DFT results

r2SCAN + SOC run on Sr3ScIrO6 (No. 167), holes (remark: The holes are so heavy that they may hop rather than move in bands, which the calculation assumes) finished: S (600 K, doping 1e+18 cm⁻³) = 804 uV/K, S (600 K, doping 1e+19 cm⁻³) = 605 uV/K, S (600 K, doping 1e+20 cm⁻³) = 406 uV/K, S (600 K, doping 1e+21 cm⁻³) = 202 uV/K
HISS run on Ti2In (No. 194) finished: lowest zone-center optical phonon frequency (negative if imaginary) = 76.87 1/cm
r²SCAN run on Sr2NiZn3Ge4 (P-4m2) finished: partial DOS of Sr 4d states at EF per eV and Sr atom = 0.33, partial DOS of Ni 3d states at EF per eV and Ni atom = 0.89, partial DOS of Zn 3d states at EF per eV and Zn atom = 0.017, partial DOS of Ge 4s states at EF per eV and Ge atom = 0.053, partial DOS of Ge 4p states at EF per eV and Ge atom = 0.45
AM05 run on Zr5In3 (Cmmm) finished: calculated band gap = 0.0 eV
r2SCAN+rVV10 with HSE06 band edges run on CdSiAs2(110) (I-42d)/Ge(110) (Fd-3m) stack finished: valence band lineup (CdSiAs2 measured from Ge) = -0.800 eV, conduction band lineup (CdSiAs2 measured from Ge) = -0.0171 eV
r²SCAN run on Nb2RhTe4 (No. 12) finished: L* value = 73, color coordinate a* = -1, b* value = -2, CIELAB chroma C* = 2
r²SCAN run on BaAg2In3 (No. 63) finished: spectral width of the indefinite-permittivity range = 0.00 eV, average interband contribution to Im(ε) in the 800–2500 nm range = 39
r²SCAN run on Ti2NbPtN (No. 123) finished: titanium site moment = 0.19 μB, niobium site moment = 0.15 μB
r²SCAN run on Ca3Cu4Si4 (Immm) finished: ΔHf = -0.4 eV/atom
HSEsol run on InSbSe3, neutral V_Se (next to 1 In and 2 Sb) in a sheet, 20-atom host supercell finished: calculated HOMO-LUMO gap = 0.390 eV
r²SCAN run on Al3BC3 (No. 194) finished: ν of the strongest IR band = 1569 1/cm, band strength A of the most intense IR absorption = 3156 km/mol, sum of infrared (IR) band intensities = 10512 km/mol, highest LO frequency of the IR-active modes = 1658 1/cm
r2SCAN+rVV10 run on (H3S)(BF4) (No. 2) finished: nearest-neighbour bond length d(H–S) = 1.36 Å, nearest-neighbour bond length d(B–F) = 1.39 Å